[PBEsol+DMFT] tetragonal NbSiSe in P4/nmm, #129: coefficient of the T-linear term in the electronic heat capacity = 3.291 mJ/(mol K²)
[PBEsol+DMFT] h-TiAl2: coefficient of the T-linear term in the electronic heat capacity = 3.159 mJ/(mol K²)
[PBEsol+DMFT] hexagonal HfNi6Ge6 in P6/mmm, #191: coefficient of the T-linear term in the electronic heat capacity = 23.01 mJ/(mol K²)
[PBEsol+DMFT] tetragonal ScIrCo2 in P4/mmm, #123: coefficient of the T-linear term in the electronic heat capacity = 25.316 mJ/(mol K²)
[PBEsol+DMFT] tetragonal MgNiGa in I4mm, #107: coefficient of the T-linear term in the electronic heat capacity = 2.745 mJ/(mol K²)
[PBEsol+DMFT] hexagonal MnPt3 in P6_3/mmc, #194, at the lattice parameters of MnFe3: coefficient of the T-linear term in the electronic heat capacity = 18.932 mJ/(mol K²)
[PBEsol+DMFT] cubic MgAgNiAl in F-43m, #216: coefficient of the T-linear term in the electronic heat capacity = 3.824 mJ/(mol K²)
[PBEsol+DMFT] hexagonal FeSi in P6/mmm, #191: coefficient of the T-linear term in the electronic heat capacity = 32.14 mJ/(mol K²) [experiment: FeSi (cubic, P213): Sommerfeld coefficient 5.1 mJ/(mol K²) (linear term below 0.1 K, from defect-induced carriers)]
[PBEsol+DMFT] rhombohedral Sr2CoGe in R3m, #160, at the lattice parameters of Sr2IrGe: coefficient of the T-linear term in the electronic heat capacity = 12.632 mJ/(mol K²)
[PBEsol+DMFT] rhombohedral PdSnSe2 in R-3m, #166: coefficient of the T-linear term in the electronic heat capacity = 6.892 mJ/(mol K²)
[PBEsol+DMFT] hexagonal La3NiGa5 in P-62m, #189: coefficient of the T-linear term in the electronic heat capacity = 11.853 mJ/(mol K²)
[PBEsol+DMFT] (1 0 0) tetragonal BaRuPF surface in P4/nmm, #129, 10.2 Å thick: coefficient of the T-linear term in the electronic heat capacity = 2.460 mJ/(mol K²)
[PBEsol+DMFT] tetragonal PdNi4 in I4/m, #87: coefficient of the T-linear term in the electronic heat capacity = 123.20 mJ/(mol K²)
[PBEsol+DMFT] tetragonal Ti2Sn in I4/mmm, #139, at the lattice parameters of Hf2Sn: coefficient of the T-linear term in the electronic heat capacity = 12.153 mJ/(mol K²)
[PBEsol+DMFT] VFeCu4 in Cmmm: coefficient of the T-linear term in the electronic heat capacity = 13.308 mJ/(mol K²)
[PBEsol+DMFT] rutile VO2 in P42/mnm: coefficient of the T-linear term in the electronic heat capacity = 20.739 mJ/(mol K²)